{"compound": "orthorhombic K2ThF6", "space_group": "Immm, #71", "method": "r2SCAN", "volume [Å³/atom]": 17.6}
{"compound": "Hf5Se8", "space_group": "C2/m", "method": "r²SCAN+rVV10", "volume [Å³/atom]": 23.1}
{"compound": "tetragonal Rh5GaAs", "space_group": "P4/mmm, #123", "method": "PET-OMat-S (machine-learned potential)", "volume [Å³/atom]": 14.9}
{"compound": "monoclinic TaCo5", "space_group": "C2/m, #12", "method": "HSE06", "remark": "doubtful", "volume [Å³/atom]": 12.8}
{"compound": "monoclinic LaSc2H3At6", "space_group": "Cm, #8", "method": "BEEF-vdW", "volume [Å³/atom]": 30.2}
{"compound": "trigonal dizirconium carbide", "space_group": "P-3m1, #164", "method": "HSE06", "volume [Å³/atom]": 17.3}
{"compound": "CGeSi6", "space_group": "Amm2", "method": "r2SCAN", "volume [Å³/atom]": 17.7}
{"compound": "Ni3CuZn2", "space_group": "P4/mmm", "method": "r2SCAN", "volume [Å³/atom]": 11.3}